Calculated properties

orthorhombic CGe<sub>2</sub>Si<sub>2</sub>Sn<sub>3</sub> [Amm2] | PET-MAD-S 1.6 (machine-learned potential) | cell volume V (16 atoms) 370.0 Å³
Rb2PtI6 [Fm-3m] | r2SCAN | cell volume V 1472 Å³ | number of atoms in the cell 36
Li12BaHg [Fm-3c] | r2SCAN | cell volume V 2696 Å³ | number of atoms in the cell 112
tetragonal Au<sub>2</sub>CdNb [P4/mmm] | r2SCAN | cell volume V (Z = 1) 72.21 Å³
orthorhombic Fe<sub>2</sub>MnNi [Pmmm] | MEAM (force field) | cell volume V 47.28 Å³ | number of formula units Z 1
orthorhombic GeMnO<sub>5</sub>Sr [Cmce] | r2SCAN+U | cell volume V (Z = 8) 732.2 Å³
rhombohedral AsBrHg<sub>2</sub> [R-3m] | r2SCAN | cell volume V (hexagonal axes, 12 atoms) 308.9 Å³
orthorhombic CdFe<sub>2</sub>Sc<sub>6</sub> [Immm] | r2SCAN | cell volume V (36 atoms) 751.7 Å³
orthorhombic F<sub>10</sub>K<sub>5</sub>Li<sub>2</sub>Nd [Pnma] | r2SCAN | cell volume V 1090 Å³ | number of atoms in the cell 72
rhombohedral CPbSnTa [R3m] | rev-vdW-DF2 | cell volume V (hexagonal axes) 516.1 Å³ | number of formula units Z 6
cubic Co<sub>4</sub>IrSc [F-43m] | SevenNet-l3i5 (machine-learned potential) | cell volume V 312.5 Å³ | number of atoms in the cell 24
rhombohedral P<sub>3</sub>Sb [R3] | MACE-MPA-0 (machine-learned potential) | cell volume V (hexagonal axes) 272.3 Å³ | number of formula units Z 3 | volume per atom 22.69 Å³
tetragonal O<sub>6</sub>Sr<sub>2</sub>TiZr [P4mm] | SevenNet-0 (machine-learned potential) | cell volume V 137.1 Å³ | number of atoms in the cell 10
rhombohedral ordered Sc<sub>0.6</sub>Al<sub>0.4</sub>N [R-3m] | r2SCAN-L | cell volume V (hexagonal axes) 303.5 Å³ | number of atoms in the cell 30 | volume per atom 10.12 Å³
zincblende CdSe [F-43m] | BLYP | cell volume V (Z = 4) 252.2 Å³ | volume per atom 31.53 Å³
monoclinic La<sub>3</sub>O<sub>10</sub>ReTa [Cm] | r2SCAN | cell volume V 420.3 Å³ | number of formula units Z 2
monoclinic AlGa<sub>2</sub>LuO<sub>6</sub> [Cm] | r2SCAN | cell volume V (20 atoms) 235.5 Å³
TaMoRh6 [P-6m2] | r2SCAN | cell volume V (Z = 1) 113.7 Å³
tetragonal Cu<sub>2</sub>PdSn<sub>2</sub> [I4/mmm] | r2SCAN+rVV10 | cell volume V (Z = 2) 172.3 Å³
orthorhombic Fe<sub>4</sub>PdPt<sub>3</sub> [Cmmm] | EAM (force field) | cell volume V (Z = 2) 206.5 Å³
monoclinic HfMgO<sub>5</sub>Si [Cc] | vdW-DF-C09 | cell volume V 387.4 Å³ | number of atoms in the cell 32
tetragonal CoHfLa<sub>2</sub>O<sub>6</sub> [P4/mmm] | PET-OMat-S (machine-learned potential) | cell volume V (10 atoms) 132.0 Å³
tetragonal Os<sub>4</sub>ScSi<sub>2</sub> [P4<sub>2</sub>/mnm] | r2SCAN | cell volume V (14 atoms) 211.1 Å³
NiCu3 [I4/mmm] | PBEsol | cell volume V 88.40 Å³ | number of atoms in the cell 8
cubic V [Im-3m] | PBE | cell volume V 26.96 Å³ | number of atoms in the cell 2
HfTi4As3 [Pnma] | r2SCAN | cell volume V 529.0 Å³ | number of formula units Z 4
tetragonal MgMoO<sub>6</sub>Pt [P-42<sub>1</sub>m] | r2SCAN | cell volume V (18 atoms) 195.5 Å³
monoclinic Au<sub>2</sub>InSb [Pm] | r2SCAN | cell volume V 88.36 Å³ | number of atoms in the cell 4 | volume per atom 22.09 Å³
tetragonal In<sub>2</sub>P<sub>4</sub>SnZn [I-42m] | PET-OMat-S (machine-learned potential) | cell volume V 397.2 Å³ | number of atoms in the cell 16
orthorhombic Li<sub>3</sub>S<sub>4</sub>Sb [Pmn2<sub>1</sub>] | r2SCAN+rVV10 | cell volume V 344.8 Å³ | number of formula units Z 2
YLu3S8 [P1] | r2SCAN | cell volume V (12 atoms) 263.4 Å³
BaCaTiO4 [P21/m] | r2SCAN | cell volume V 235.5 Å³ | number of atoms in the cell 14 | volume per atom 16.82 Å³